Computed values

At the HSE06 level, B_C in 4H-CSi (P63mc) (2a (0, 0, 0.19)) (remark: further charges may be stable) shows a zero phonon line (electron capture at charge 0) of 2.51 eV, a relaxation energy (electron capture at charge 0) of 0.41 eV, a mean phonon energy (electron capture at charge 0) of 87 meV, a lower bound on the Huang Rhys factor (electron capture at charge 0) of 4.7, a classical barrier to nonradiative capture (electron capture at charge 0) of 2.71 eV and an emission peak if radiative (electron capture at charge 0) of 2.10 eV.
At the r2SCAN level, O6Sr2TaY (P21/c) (absolute temperature 600 K) shows a frequency below which heat is carried in 100 nm grains (50%) of 67 cm-1 and a frequency below which heat is carried in 100 nm grains (90%) of 269 cm-1.
Measurements on O3TiZn (R-3) find a band gap of 3.1 eV. According to HSE06, LiNbO3-type O3TiZn (R3c) has a calculated smallest direct gap of 4.651 eV.
According to r2SCAN, ordered YSb0.2P0.8 (R-3m) has a bulk modulus of 84 GPa.
According to WC, B2Co4GeLa2Si (Amm2) has a density of states within about 0.4 eV of the Fermi level of 0.606 states/eV per atom.
According to r2SCAN+rVV10, RbInIBr (P4/mmm) has a distance to the next valence band of 1.96 eV.
According to r2SCAN, Fe4NiTa (F-43m) has a wavelength (dip in reflectance) of 390 nm and a reflectance (dip in reflectance) of 45 %.
According to PBEsol, GaPdZr (P63/mmc) has a volume of 16.6 Å³/atom.
According to r2SCAN+rVV10, C21H14BrFO2S (P-1) has a field gradient Vzz (S) of -20.1 ×10²¹ V/m², a field gradient's asymmetry (S) of 0.19, a quadrupole coupling size (S) of 33.7 MHz, a highest NQR line (S) of 17.0 MHz, a field gradient Vzz (Br) of 72.4 ×10²¹ V/m² and a field gradient's asymmetry (Br) of 0.06.
At the r2SCAN level, Gd-155 Mossbauer data on B6Fe2Gd5 (R-3m) shows a mean isomer shift against a source in SmPd3 of 0.25 mm/s.
At the r2SCAN+rVV10 shifted to the HSE06 gap level, Ba2NpS4 (Pbam) shows a refractive index at long wavelengths of 2.24, an electronic permittivity of 5.04, a refractive index at 589 nm of 2.37, a birefringence at long wavelengths of 0.084, a birefringence at 589 nm of 0.143 and an onset of direct absorption at 1 per μm of 2.55 eV.
At the HSE06 level, CaMg2P2 (P-3m1) shows a calculated least direct gap of 3.19 eV and a calculated band gap with spin-orbit coupling of 2.09 eV.
According to r2SCAN, Cr5CsS8 (C2/m) has a shear modulus of 40.2 GPa, a Young's modulus of 99.7 GPa, a Poisson ratio of 0.24, a density of 3.99 g/cm³, a hydrostatic bulk modulus of 62.3 GPa and a universal anisotropy index of 0.51.
At the r2SCAN+rVV10 level, K3Np3PbS8 (R-3m) shows a volume of 28.1 Å³/atom.
At the LDA level, ordered Cs0.5K2.5Sb (P3m1) shows a lowest optical phonon at the zone centre (negative if imaginary) of 35.67 cm⁻¹.
At the r2SCAN level, Fe4Ge (I4/m) shows a width of hyperbolic range of 0.00 eV and a mean interband ε2 from 800 to 2500 nm of 32.
According to r2SCAN, RhIrIn2 (Pmmm) has a colour CIELAB (L*) of 74, a colour CIELAB (a*) of 1, a colour CIELAB (b*) of 3 and a colour CIELAB (C*) of 3.
According to r2SCAN, AlFe6Si5 (Immm) has an absorption of a small sphere in water (400 to 700 nm) of 11 μm²/μm³ and an absorption of a small sphere in water (700 to 1350 nm) of 5.0 μm²/μm³.
At the r2SCAN+SOC level, Al2Co9Nb (P4/mmm) shows a spin magnetisation of 1.15 T.
According to DD-RSH-CAM, Nb_i in F3NbO (Cmcm) has a transition level above valence band (+5/+4) of 4.33 eV, a transition level below conduction band (+5/+4) of 1.53 eV, a transition level above valence band (+4/+3) of 5.20 eV and a transition level below conduction band (+4/+3) of 0.65 eV.
According to r2SCAN with HSE06 band edges, V_Y in GeO8Y4 (Pnma) (crystallographic site 4c, frac. coords. [0.22, 0.25, 0.03]) has a zero phonon line (electron capture at charge -2) of 3.18 eV, a relaxation energy (electron capture at charge -2) of 1.20 eV, a mean phonon energy (electron capture at charge -2) of 54 meV, a lower bound on the Huang Rhys factor (electron capture at charge -2) of 22.3, a classical barrier to nonradiative capture (electron capture at charge -2) of 0.82 eV and an emission peak if radiative (electron capture at charge -2) of 1.98 eV.
At the HSE06 level, Cl8In2PaTl (P2/m) shows a calculated least direct gap of 1.82 eV, a calculated band gap with spin-orbit coupling of 1.64 eV and a calculated least direct gap with spin-orbit coupling of 1.65 eV.
At the r2SCAN with HSE06 band edges level, Li_Mg in CaFe2O4-type Al2MgO4 (under the most favorable growth conditions for the defect) (remark: further charges may be stable) shows a formation energy with Fermi level at valence band top (charge 0) of 1.47 eV and a formation energy with Fermi level at valence band top (charge -1) of 2.83 eV.
At the r2SCAN level, He_i in GeIr (Pnma) (remark: in a cell of 16 atoms) shows a binding energy of one added He atom of -2.68 eV and a volume that one added He atom takes up of 7.4 Å³.